First-principles data

Crystal & Symmetry & Functional & Hole effective mass in the heaviest direction [m₀] & Splitting between the top two valence bands at the VBM [eV] & Smallest separation ΔE_min to the next band for near-edge hole states [eV] & Energy separation between the VBM and the opposite-spin valence band edge [eV] \\
\hline
NaInS2 & R-3m & r²SCAN+rVV10 & 5.20 & 0.62 & 0.00 & 0.00 \\